First-principles data

Sr3CaRh (space group C222_1, No. 20) by r2SCAN+rVV10 → ρλ figure of merit along the worst transport axis 32.3 ×10⁻¹⁶ Ω m²
CaAu4ZnIn2 (space group R-3m) by r2SCAN meta-GGA → ρλ figure of merit along the worst transport axis 20.9 ×10⁻¹⁶ Ω m²